rock-salt LaAs in Fm-3m by r2SCAN meta-GGA → cell volume 238.0 Å³, number of atoms in the cell 8
GaBN2 in P3m1 by DFT (PBEsol) → cell volume 34.21 Å³, number of formula units Z 1
GaB3As3P in P3m1, no. 156 by PET-OMAD-S (machine-learned potential) → cell volume (Z = 1) 119.7 Å³
ZnBe4O5 in P21, no. 4 by HSE06 hybrid DFT → cell volume 153.0 Å³, number of atoms in the cell 20